With DFT-r2SCAN, we obtain for Ga5Pd2Mg (Immm, orthorhombic) an energy above hull (E_hull) of 70 meV per atom, a cohesive energy of the solid of 3.36 eV/atom, a D(EF) of 0.31 per eV per atom, a γ_bare of 5.76 mJ/(mol K²) and a mass density of 7.19 g/cc.
With DFT-r2SCAN, we obtain for Ti6CP2 (P-62m) an energy above hull (E_hull) of 75 meV per atom, a cohesive energy of the solid of 5.70 eV/atom, a D(EF) of 0.42 per eV per atom, a γ_bare of 8.82 mJ/(mol K²) and a mass density of 4.93 g/cc.
Calculations on PdBaSb (P-6m2, hexagonal) with r2SCAN+rVV10 yield an energy above hull (E_hull) of 0.0 meV per atom, a cohesive energy of the solid of 4.18 eV/atom, a D(EF) of 0.55 per eV per atom, a γ_bare of 3.90 mJ/(mol K²), a mass density of 6.82 g/cc and a formation enthalpy with spin-orbit coupling of -1.017 eV/atom.
Calculations on Ru5Hf4Mg (P4/mmm, tetragonal) with DFT-r2SCAN yield an energy above hull (E_hull) of 27 meV per atom, a cohesive energy of the solid of 6.56 eV/atom, a D(EF) of 0.36 per eV per atom, a γ_bare of 8.6 mJ/(mol K²), a mass density of 12.5 g/cc and a formation enthalpy with spin-orbit coupling of -0.704 eV/atom.
Calculations on PaNiCsTe3 (P21/m, monoclinic) with r2SCAN+rVV10 yield an energy above hull (E_hull) of 47 meV per atom, a cohesive energy of the solid of 4.27 eV/atom, a D(EF) of 0.34 per eV per atom, a γ_bare of 4.80 mJ/(mol K²), a mass density of 6.50 g/cc and a formation enthalpy with spin-orbit coupling of -0.933 eV/atom.
With DFT-r2SCAN, we obtain for ZnCa3Ge3 (C2/m, monoclinic) an energy above hull (E_hull) of 29 meV per atom, a cohesive energy of the solid of 3.44 eV/atom, a D(EF) of 0.21 per eV per atom, a γ_bare of 3.43 mJ/(mol K²) and a mass density of 4.19 g/cc.
With r2SCAN+rVV10, we obtain for FrPbSb (C2/m) an energy above hull (E_hull) of 0.0 meV per atom, a D(EF) of 0.12 per eV per atom, a γ_bare of 0.84 mJ/(mol K²), a mass density of 7.12 g/cc and a formation enthalpy with spin-orbit coupling of -0.422 eV/atom.
Calculations on Zn6La (Pnma, orthorhombic) with DFT-r2SCAN yield an energy above hull (E_hull) of 63 meV per atom, a cohesive energy of the solid of 2.09 eV/atom, a D(EF) of 0.38 per eV per atom, a γ_bare of 6.16 mJ/(mol K²) and a mass density of 7.29 g/cc.
Calculations on AlZn2Mg5 (P63/mmc, hexagonal) with DFT-r2SCAN yield an energy above hull (E_hull) of 88 meV per atom, a cohesive energy of the solid of 1.87 eV/atom, a D(EF) of 0.29 per eV per atom, a γ_bare of 5.44 mJ/(mol K²) and a mass density of 2.82 g/cc.
With DFT-r2SCAN, we obtain for AlRhSc (Imma, orthorhombic) an energy above hull (E_hull) of 72 meV per atom, a cohesive energy of the solid of 5.28 eV/atom, a D(EF) of 0.63 per eV per atom, a γ_bare of 4.44 mJ/(mol K²) and a mass density of 5.86 g/cc.
Calculations on MgCe3K3S8 (R-3m, rhombohedral) with r2SCAN+rVV10 yield an energy above hull (E_hull) of 61 meV per atom, a cohesive energy of the solid of 4.71 eV/atom, a D(EF) of 0.91 per eV per atom, a γ_bare of 32.1 mJ/(mol K²) and a mass density of 3.28 g/cc.
Calculations on GaHf4Ge (I422, tetragonal) with DFT-r2SCAN yield an energy above hull (E_hull) of 0.0 meV per atom, a cohesive energy of the solid of 5.97 eV/atom, a D(EF) of 0.56 per eV per atom, a γ_bare of 7.98 mJ/(mol K²), a mass density of 12.22 g/cc and a formation enthalpy with spin-orbit coupling of -0.607 eV/atom.